Simulation summary

According to r2SCAN, BaCuAuP in P4/nmm, #129 has a Cu–P nearest-neighbor distance of 2.37 Å, a shortest Au–Au distance of 2.80 Å and a Ba–P nearest-neighbor distance of 3.21 Å. At the r2SCAN level, LaTi4S8 in R-3m shows a Ti–S nearest-neighbor distance of 2.43 Å and a La–S nearest-neighbor distance of 2.84 Å. According to r2SCAN, NaCaVO4 in Cmcm, #63 has a V–O nearest-neighbor distance of 1.68 Å, a Na–O nearest-neighbor distance of 2.29 Å and a Ca–O nearest-neighbor distance of 2.32 Å. According to r2SCAN+rVV10, BaSr2CdBr8 in P2/m, #10 has a Cd–Br nearest-neighbor distance of 2.78 Å, a Sr–Br nearest-neighbor distance of 3.04 Å and a Ba–Br nearest-neighbor distance of 3.16 Å. According to r2SCAN, ordered La2In0.5Ga0.5 in C2/m, #12 has a shortest La–La distance of 3.22 Å, a La–Ga nearest-neighbor distance of 3.26 Å and a La–In nearest-neighbor distance of 3.41 Å. At the r2SCAN level, Rb2In7Bi in P-4m2, #115 shows a shortest In–In distance of 2.89 Å, an In–Bi nearest-neighbor distance of 3.07 Å and a Rb–In nearest-neighbor distance of 3.87 Å. According to r2SCAN+U, Li2NiCr3O8 in R-3m has a Cr–O nearest-neighbor distance of 1.91 Å, a Li–O nearest-neighbor distance of 1.92 Å and a Ni–O nearest-neighbor distance of 2.02 Å. At the r2SCAN level, SrNi2Zn in R3m, #160 shows a shortest Ni–Ni distance of 2.39 Å, a Ni–Zn nearest-neighbor distance of 2.41 Å and a Sr–Ni nearest-neighbor distance of 2.97 Å. At the r2SCAN+U level, SrNi(SeO4)2 in R-3, #148 shows a Se–O nearest-neighbor distance of 1.65 Å, a Ni–O nearest-neighbor distance of 2.07 Å and a Sr–O nearest-neighbor distance of 2.86 Å. At the r2SCAN+rVV10 level, Ca2AuP in R-3m shows a Ca–P nearest-neighbor distance of 2.84 Å and a Ca–Au nearest-neighbor distance of 3.12 Å. According to r2SCAN, ZrFeP in P4/nmm, #129 has a Fe–P nearest-neighbor distance of 2.43 Å and a Zr–P nearest-neighbor distance of 2.68 Å. At the r2SCAN level, Ba3Al2HfO8 in P-3m1, #164 shows an Al–O nearest-neighbor distance of 1.70 Å, a Hf–O nearest-neighbor distance of 2.09 Å and a Ba–O nearest-neighbor distance of 2.41 Å. According to r2SCAN, BaLu2F8 in C2/m, #12 has a Lu–F nearest-neighbor distance of 2.21 Å and a Ba–F nearest-neighbor distance of 2.72 Å. At the r2SCAN+U level, Sr4FeSbO8 in Cmmm, #65 shows a Sb–O nearest-neighbor distance of 1.96 Å, a Fe–O nearest-neighbor distance of 2.01 Å and a Sr–O nearest-neighbor distance of 2.42 Å. According to r2SCAN+rVV10, C8H10CuN6S2 in P-1 has a N–H nearest-neighbor distance of 1.01 Å, a C–H nearest-neighbor distance of 1.08 Å, a C–N nearest-neighbor distance of 1.17 Å, a shortest N–N distance of 1.37 Å, a C–S nearest-neighbor distance of 1.61 Å and a Cu–N nearest-neighbor distance of 1.93 Å. At the r2SCAN level, BiScO3 in R3c, #161 shows a Sc–O nearest-neighbor distance of 2.05 Å and a Bi–O nearest-neighbor distance of 2.26 Å. At the r2SCAN+U level, Mn3(AsO4)2 in P2_1/c, #14 shows an As–O nearest-neighbor distance of 1.69 Å and a Mn–O nearest-neighbor distance of 2.11 Å. At the r2SCAN+U level, Cu3NiF6 in P-1, #2 shows a Cu–F nearest-neighbor distance of 1.87 Å and a Ni–F nearest-neighbor distance of 1.98 Å. At the r2SCAN level, VMo3 in Fm-3m, #225 shows a shortest Mo–Mo distance of 2.69 Å and a V–Mo nearest-neighbor distance of 2.69 Å. At the r2SCAN+U level, Pm5Co2O12 in C2/m, #12 shows a Co–O nearest-neighbor distance of 1.84 Å and a Pm–O nearest-neighbor distance of 2.34 Å. At the r2SCAN level, Ti11Ir4Zn9 in Cmmm shows a Ti–Ir nearest-neighbor distance of 2.51 Å, a shortest Zn–Zn distance of 2.66 Å, an Ir–Zn nearest-neighbor distance of 2.71 Å and a Ti–Zn nearest-neighbor distance of 2.71 Å. According to r2SCAN, Y6IrCu5 in Cmmm has an Y–Ir nearest-neighbor distance of 2.96 Å and an Y–Cu nearest-neighbor distance of 2.97 Å. At the r2SCAN level, Y3Rh2Ir in P-3m1, #164 shows an Y–Ir nearest-neighbor distance of 2.95 Å and an Y–Rh nearest-neighbor distance of 2.95 Å. According to r2SCAN, Ta6CrMn5 in Cmmm, #65 has a Ta–Mn nearest-neighbor distance of 2.63 Å and a Ta–Cr nearest-neighbor distance of 2.64 Å. According to r2SCAN+rVV10, TlCuUTe3 in Cmcm has a Cu–Te nearest-neighbor distance of 2.61 Å, a U–Te nearest-neighbor distance of 3.03 Å and a Tl–Te nearest-neighbor distance of 3.44 Å. At the r2SCAN level, MgZrZnIn in Pmmm shows a Mg–Zn nearest-neighbor distance of 3.01 Å and a Zr–In nearest-neighbor distance of 3.01 Å. According to r2SCAN, Y2Fe5Ni3B2 in P6mm, #183 has a Ni–B nearest-neighbor distance of 2.05 Å, a Fe–B nearest-neighbor distance of 2.09 Å, a Fe–Ni nearest-neighbor distance of 2.47 Å, an Y–Ni nearest-neighbor distance of 2.87 Å and an Y–Fe nearest-neighbor distance of 2.94 Å. At the r2SCAN level, CaMg9Au3 in C2/m, #12 shows a Mg–Au nearest-neighbor distance of 2.80 Å and a Ca–Mg nearest-neighbor distance of 3.38 Å. At the r2SCAN level, Sc2CuSi in Amm2 shows a Cu–Si nearest-neighbor distance of 2.42 Å, a Sc–Cu nearest-neighbor distance of 2.79 Å and a Sc–Si nearest-neighbor distance of 2.79 Å. At the r2SCAN level, VCr3Mn2 in Cm, #8 shows a V–Cr nearest-neighbor distance of 2.58 Å, a V–Mn nearest-neighbor distance of 2.58 Å and a shortest Cr–Cr distance of 2.59 Å. At the r2SCAN+U+rVV10 level, Cs2KMn3Cl9 in R3m, #160 shows a Mn–Cl nearest-neighbor distance of 2.50 Å, a K–Cl nearest-neighbor distance of 3.55 Å and a Cs–Cl nearest-neighbor distance of 3.58 Å. According to r2SCAN, NdGa2Al2 in I4/mmm, #139 has a shortest Ga–Ga distance of 2.49 Å, a Ga–Al nearest-neighbor distance of 2.60 Å and a Nd–Ga nearest-neighbor distance of 3.22 Å.